Crystal  Symmetry  Theory  Remark  Result
Ga2Cr(BO3)3  C2/c  HSE06  the magnetic order is undecided  magnetic moment per formula unit 3.0 μB
NiBrF2  R-3m  r²SCAN+U+rVV10  -  total magnetic moment 2.0 μB per formula unit
CsHgSb  P-6m2  optB86b-vdW  -  total magnetic moment per formula unit 0.00 μB
Co4Ga  I4/m  optPBE-vdW  -  total magnetic moment 5.33 μB per formula unit
PbLu2Se4  C2/m  r²SCAN+rVV10  -  net magnetic moment per formula unit 0.00 μB
Cs2Cu3SbF11  Pm  r²SCAN+U  -  total magnetic moment 0.00 μB per formula unit
La2Th3Sn3B  P6_3/mcm  r2SCAN  the magnetic order is undecided  net moment 0.00 μB per formula unit
ZrFeCo4  F-43m  PBEsol  -  magnetic moment 7.49 μB per formula unit
In2BiSb  P-4m2  r²SCAN+rVV10  -  magnetic moment 0.00 μB/formula unit
BaPuF5  P4/mmm  r2SCAN  -  magnetic moment 0.00 μB/formula unit
KCu3S2  P-3m1  PBE  -  net moment per formula unit 0.00 μB
YZr5O9Se2F  Pmm2  r2SCAN  -  net magnetic moment 0.00 μB/formula unit
Nb2MoSiTe6  Pnma  optB86b-vdW  -  net moment 0.00 μB per formula unit
Mn5CuSe6  R-3  RPBE  not the ground state  magnetic moment per formula unit 21.31 μB
IrCo  Fddd  PBEsol  doubtful: it relaxed to a cell whose proportions differ from the given one's by over 8%; another spin order may be lower  total magnetic moment 0.83 μB/formula unit
CrNi5  F-43m  HSE06  not the ground state  magnetic moment 7.90 μB/formula unit
Ba3ZnO4  I4/mcm  r²SCAN+rVV10  -  net magnetic moment 0.00 μB/formula unit
Cu2CrSe4  Aem2  LDA  another spin order may be lower  magnetic moment 0.88 μB/formula unit
AlHfVO6  Pnc2  r2SCAN  -  magnetic moment 0.00 μB per formula unit
SrGdCoO4  I4mm  r²SCAN+U  -  total magnetic moment 0.00 μB/formula unit
CaAs3  P-1  r2SCAN  -  total spin moment 0.00 μB per formula unit
CeZnGe  P6_3/mmc  PBEsol  other calculations of this phase find no net moment  total magnetic moment 0.60 μB per formula unit
Sc6GeSe5  C2/m  r2SCAN  -  net moment per formula unit 0.00 μB
K2NiF4-type Sr2ZrO4  -  r2SCAN  -  total magnetic moment 0.00 μB/formula unit
TlNiO3  Pnma  HISS  -  net moment per formula unit 1.0 μB
Sr2UN3  Fddd  r2SCAN  -  total spin moment 0.00 μB/formula unit
Sr3Al2P4  C2/c  r2SCAN  -  total spin moment 0.00 μB/formula unit
ThAu2Al2  I4/mmm  r2SCAN  -  net moment 0.00 μB/formula unit
boron subarsenide (B6As)  -  r2SCAN  -  net moment 0.00 μB/formula unit
MnFePdNi9  P4mm  SCAN  another spin order may be lower  total spin moment 13.13 μB/formula unit
spinel CdAl2O4  Fd-3m  r2SCAN  -  net magnetic moment 0.00 μB per formula unit
CsCrCl3  I4/mcm  HSE06+D3  -  total spin moment 0.00 μB/formula unit